- Ba₂BiAlTe₅ (barium bismuth aluminum telluride) [Cmc2₁]: r2SCAN+rVV10 shifted to the HSE06 gap refractive index at 589 nm (along a) 3.74, refractive index at 589 nm (along b) 3.52, refractive index at 589 nm (along c) 3.50
- Au₂SnF₈ (gold tin fluoride) [P1̄]: r2SCAN+rVV10 shifted to the HSE06 gap refractive index at 589 nm (at 30° from b) 1.63, refractive index at 589 nm (at 22° from c) 1.86, refractive index at 589 nm (at 40° from a) 2.29